First-principles data

crystal & symmetry & case & method & remark & result \\
\hline
AuSr$_2$ & I4/mcm & - & PBEsol & - & formation energy -0.5 eV/atom \\
S (sulfur) & Cmme & at p = 1.5 GPa & rVV10 & - & lowest optical-branch frequency at the BZ center (negative for an imaginary mode) 93.87 cm-1 \\
Ga$_3$ZrHf$_2$ & Cmmm & - & HSE06 & - & lowest optical-branch frequency at the BZ center (negative for an imaginary mode) 115.7 cm-1 \\
monoclinic zinc diphosphide & - & phosphorus-site oxygen, Wyck. 4e, frac. coords [0.08, 0.74, 0.89] & HSE06 & - & (0/1+) charge transition level above the VBM 0.46 eV; donor ionization energy (0/1+) 0.98 eV; acceptor ionization energy (1−/0) 0.97 eV; (1−/0) charge transition level below the CBM 0.47 eV \\
Ta3Os2C3 & I4/mmm & - & r2SCAN & - & theoretical band gap E$_g$ 0.0 eV \\
CrO$_5$P & P-1 & - & r²SCAN+U+rVV10 & - & effective mass of holes at 7° to the a-axis 2.7 mₑ; hole effective mass at 7° from the b axis 3.9 mₑ; m$_h$* (⊥ ab plane) 36 mₑ \\
Al$_4$Ga$_3$ZnBa$_2$ & P-4m2 & - & r2SCAN & metallic, and in good metals electrons carry most of the heat & ratio of bulk modulus to shear modulus 1.61; longitudinal wave speed c$_L$ 4.57 km/s; sound velocity v$_T$ (shear mode) 2.67 km/s; average sound speed v$_{avg}$ 2.96 km/s; θ$_D$ 312 K; theoretical minimum κ$_L$ 0.69 W/(m·K) \\
Pt$_8$Ca$_2$P & Amm2 & - & r2SCAN & - & theoretical band gap E$_g$ 0.0 eV \\
Tm5NiPb3 & P63/mcm & - & r2SCAN & - & rigidity modulus 38.3 GPa; Young's modulus (Y) 96.5 GPa; Poisson's ratio ν 0.26; calculated density 11 g/cm³; bulk modulus 65.4 GPa; universal elastic anisotropy index 0.11 \\
IrNiLa & Imma & - & r2SCAN & - & interband contribution to ε$_2$ at 0.5 eV 47; interband contribution to ε$_2$ at 0.75 eV 40; interband contribution to ε$_2$ at 1 eV 43; interband contribution to ε$_2$ at 1.25 eV 45; interband contribution to ε$_2$ at 1.5 eV 46; interband contribution to ε$_2$ at 2 eV 20 \\
Ba3Si2P4 & C2/c & - & r²SCAN+SOC & The undoped crystal's own electrons and holes change the coefficient by 10 μV/K or more up to 10¹⁹ per cm³ at 900 K, and the second set's often at heavier doping and lower temperature too. Those values, of which some even have their sign reversed, hang on the gap, and on giving electrons and holes the same relaxation time. r2SCAN usually makes a gap too narrow. HSE06 gives these bands a gap of 1.24 eV & relaxation-time-normalized electrical conductivity of the undoped crystal along its most conductive axis at 600 K 0.0021 ×10¹⁸ per Ω m s; relaxation-time-normalized electrical conductivity of the undoped crystal along its most conductive axis at 900 K 0.062 ×10¹⁸ per Ω m s; second-largest principal value of intrinsic σ/τ at 600 K 0.0020 ×10¹⁸ per Ω m s; second-largest principal value of intrinsic σ/τ at 900 K 0.060 ×10¹⁸ per Ω m s; undoped σ/τ along the least conducting axis at 600 K 0.00051 ×10¹⁸ per Ω m s; undoped σ/τ along the least conducting axis at 900 K 0.019 ×10¹⁸ per Ω m s \\
Ruddlesden-Popper Zr$_2$Ba$_3$S$_7$ & I4/mmm & mobile holes (h⁺) & HSE06+SOC & - & Seebeck coefficient at 900 K and a carrier concentration of 1e+18 cm⁻³ 714 μV/K; Seebeck coefficient at 900 K and a carrier concentration of 1e+19 cm⁻³ 565 μV/K; Seebeck coefficient at 900 K and a carrier concentration of 1e+20 cm⁻³ 370 μV/K; Seebeck coefficient at 900 K and a carrier concentration of 1e+21 cm⁻³ 191 μV/K \\
K2UW2O10 & Pnma & - & r2SCAN & - & occupation n_5d per W atom 3.1; occupied W 5d band centre relative to the VBM -4.16 eV; occupation n_2p per O atom 4.7; occupied O 2p band centre relative to the VBM -2.36 eV \\
interface between Os(0001) and Al$_2$SiO$_5$(101) (andalusite structure) & - & - & r²SCAN+rVV10 with HSE06 band edges & - & n-type Schottky barrier height 3.01 eV \\
Pd4Au3Al & I4/mmm & - & r2SCAN & - & C$_{11}$ 215 GPa; C$_{12}$ 125 GPa; C$_{13}$ 163 GPa; C$_{33}$ 202 GPa; C$_{44}$ 79.3 GPa; C$_{66}$ 38.6 GPa \\
MgNa$_4$Ge$_2$Se$_6$ & C2 & - & r2SCAN & signs depend on the cell's orientation & ionic contribution to the Pockels coefficient r$_{22}$ 0.07 pm/V; ionic contribution to the Pockels coefficient r$_{32}$ 0.05 pm/V; ionic contribution to the Pockels coefficient r$_{52}$ -0.28 pm/V; ionic contribution to the Pockels coefficient r$_{61}$ -0.54 pm/V; ionic contribution to the Pockels coefficient r$_{41}$ 0.37 pm/V; ionic contribution to the Pockels coefficient r$_{43}$ -0.21 pm/V \\
ordered Hf$_{0.5}$Zr$_{0.5}$O$_2$ & Pc & pair made of zirconium-site aluminum and zirconium-site yttrium, chemically ordered alloy & PBE0 & - & (2−/0) charge transition level above the VBM 1.84 eV \\
ordered Ga$_{0.5}$Al$_{0.5}$Sb & P-4m2 & - & r²SCAN+rVV10 & - & thermal pressure coefficient along the a axis at 300 K 0.90 MPa/K; ∂P$_b$/∂T at constant strain at 300 K 0.90 MPa/K; c-axis thermal pressure coefficient at 300 K 0.91 MPa/K \\
W$_9$Si glass & - & - & r2SCAN & a learned potential made the glass; some cells are partly ordered; not converged & Seebeck coefficient at 300 K 1.3 μV/K \\
Ni5Pt & Amm2 & - & r2SCAN & - & μ$_{0M}$ 0.70 T; spin polarization at the Fermi level -77 % \\
IrCr$_4$Mo & F-43m & - & r2SCAN & - & bare Drude plasma energy 3.54 eV; lowest unscreened intraband plasma energy over electric-field directions 3.36 eV; lowest bulk plasmon energy 12.46 eV; −Re(ε)/Im(ε) at a wavelength of 633 nm 0.13; solar absorptance α$_s$ (opaque) 33 %; light transmittance τ$_v$ of a 10 nm layer 10 % \\
Ir$_7$Ru$_4$Fe & P-1 & - & r2SCAN & - & formation energy 0.0 eV/atom \\
amorphous Ta$_2$O$_5$ & - & tantalum-site ytterbium & HSE06 & this method missed its lab check; a learned potential made the glass; only 2 of 6 sites gave a value & std. dev. over sites, vertical level vs. VBM, -2 → -3 0.12 eV \\
rutile magnesium fluoride & P4$_2$/mnm & F 1s core electrons & HSE06 & - & binding energy relative to the valence band maximum 679.85 eV \\
Ba$_3$SiO$_5$ (tribarium silicate) & I4/mcm & (112) slab, terminated by a half-occupied layer of Ba, with O beneath, from the bulk band edges & r2SCAN & - & surface ionization potential 2.5 eV \\
Np$_3$ScCs$_4$S$_8$ & R-3m & - & r²SCAN+rVV10 & - & ΔE$_{hull}$ 13 meV per atom; cohesive energy per atom 4.85 eV/atom; calculated density 5.50 g/cm³; SOC-corrected formation energy -1.897 eV/atom \\
TlYLi$_2$ & Fm-3m & - & r2SCAN & - & interband contribution to ε$_2$ at 0.5 eV 21; interband contribution to ε$_2$ at 0.75 eV 18; interband contribution to ε$_2$ at 1 eV 21; interband contribution to ε$_2$ at 1.25 eV 19; interband contribution to ε$_2$ at 1.5 eV 17; interband contribution to ε$_2$ at 2 eV 16 \\
GaMg$_3$Ba & P2$_1$/m & - & r2SCAN & - & real dielectric function ε$_1$(633 nm) -4.1; optical dielectric constant (imaginary part, 633 nm) 27 \\
amorphous Zr/Lu-doped HfO$_2$ (11 cation % Zr and 10 cation % Lu) & - & - & r²SCAN+rVV10 & a learned potential made the glass; this method failed its lab check; its conductivities tend to be low & thermal conductivity (Allen-Feldman, 100 K) 0.420 W/(m·K); thermal conductivity (Allen-Feldman, 150 K) 0.579 W/(m·K); thermal conductivity (Allen-Feldman, 200 K) 0.701 W/(m·K); thermal conductivity (Allen-Feldman, 250 K) 0.788 W/(m·K); thermal conductivity (Allen-Feldman, 400 K) 0.929 W/(m·K); thermal conductivity (Allen-Feldman, 500 K) 0.972 W/(m·K) \\
PdFe$_2$Sb$_6$ & P2$_1$/c & - & r2SCAN & - & magnetization M 0.0 μB per atom \\
Ga$_3$Pt$_2$RuSc$_3$ & P-62m & - & r2SCAN & - & ratio of absorption cross-section to particle volume for a small sphere suspended in water at wavelengths of 400 to 700 nm 12 μm²/μm³; ratio of absorption cross-section to particle volume for a small sphere suspended in water at wavelengths of 700 to 1350 nm 7.0 μm²/μm³ \\
NaPd3Si2 & Imm2 & - & r2SCAN & - & V/N 16 Å^3/atom \\